[PBEsol] SnRu2BaO6 in #123 (remark: doubtful): cell volume V (Z = 1) = 122.1 Å³
[r2SCAN] CrPd2 in Fmmm: unit cell volume = 175.1 Å³, number of formula units Z = 4
[r2SCAN] palladium tetrafluoride (PdF4) in #109: unit-cell volume (20 atoms) = 252.2 Å³
[PBEsol] Na4ZnAsP in R3m: cell volume V (hexagonal axes) = 536.9 Å³, number of formula units Z = 3
[HSE06] AlBe8Mg2LiN8 in #12: conventional cell volume = 288.8 Å³, number of atoms in the cell = 40
[r2SCAN] LiSc2(SH)S3 in Pm: conventional cell volume = 157.4 Å³, number of atoms in the cell = 8
[r²SCAN+rVV10] GaGeI in #63: unit-cell volume = 358.9 Å³, number of formula units Z = 4, volume per atom = 29.91 Å³
[HSE06] Ta3MoZn2C2 in P3m1: unit-cell volume (8 atoms) = 112.3 Å³
[r2SCAN] SiB2O5 in Cmc21: conventional cell volume = 267.2 Å³, number of atoms in the cell = 32
[HSE06] HgZn2CdSeTe3 in #8: volume of the unit cell = 487.9 Å³, number of atoms in the cell = 16
[optB86b-vdW] seleninyl fluoride (SeOF2) in #1: unit-cell volume (Z = 1) = 66.19 Å³
[r2SCAN] ruthenium dioxide (RuO2) in #205: unit cell volume = 113.2 Å³, number of atoms in the cell = 12, volume per atom = 9.437 Å³
[r2SCAN] TiB4 in #166: volume of the unit cell (hexagonal axes) = 125.2 Å³, number of formula units Z = 3
[PBE] Ni2Hg3Te2Cl6 in #164: unit cell volume = 372.6 Å³, number of formula units Z = 1
[r²SCAN+rVV10] Mn2GeSe4 olivine: cell volume V (28 atoms) = 645.1 Å³
[GFN1-xTB (tight binding)] Si2Ge3 in #74: cell volume V = 467.6 Å³, number of formula units Z = 4
[r2SCAN] OsSi4As3P in P1: conventional cell volume = 165.5 Å³, number of atoms in the cell = 9
[SevenNet-l3i5 (machine-learned potential)] Nb2TaHf9O3 in #164: conventional cell volume (Z = 1) = 260.6 Å³
[r2SCAN] AgBiSe2 in #113: unit cell volume (8 atoms) = 215.7 Å³, volume per atom = 26.96 Å³
[r2SCAN] AuSi in #63: cell volume (Z = 4) = 155.4 Å³
[r²SCAN+D3(BJ)] CuLaAs in #194: cell volume = 126.3 Å³, number of formula units Z = 2
[r2SCAN] Sc2H3P3O9 in #176: cell volume V = 468.5 Å³, number of formula units Z = 2
[r2SCAN] beta-Cu3Ti: cell volume V (8 atoms) = 100.8 Å³, volume per atom = 12.60 Å³
[MACE-MPA-0 (machine-learned potential)] Li4Y3Ge4 in #71: unit-cell volume = 423.2 Å³, number of formula units Z = 2, volume per atom = 19.24 Å³
[r²SCAN+D3(BJ)] NaInP2Se3S3 in P1: unit-cell volume (Z = 1) = 238.0 Å³
[r2SCAN] GaCsOBr2 in #57: volume of the conventional unit cell (20 atoms) = 591.0 Å³
[OFR2] TaNb2Si6 in C222: conventional cell volume = 259.4 Å³, number of atoms in the cell = 18
[PET-OMat-S (machine-learned potential)] InAuMg in #216: cell volume V = 278.5 Å³, number of atoms in the cell = 12
[r2SCAN] Ga3LiCa in #119: unit cell volume = 193.7 Å³, number of formula units Z = 2, volume per atom = 19.37 Å³
[PBEsol] BaSrNiAsO6 in I-4m2: unit-cell volume (Z = 2) = 231.5 Å³
[PBEsol] Ti3B2Si in P63/mmc: unit cell volume (Z = 2) = 153.4 Å³
[r2SCAN] AlMg2Sc in #63: unit cell volume (Z = 4) = 326.9 Å³